## YCoGe2 [Cmcm]
r2SCAN results
rms vibrational amplitude of yttrium along a single axis at T = 0 K: 0.040 Å
rms vibrational amplitude of cobalt along a single axis at T = 0 K: 0.041 Å
rms vibrational amplitude of germanium along a single axis at T = 0 K: 0.041 Å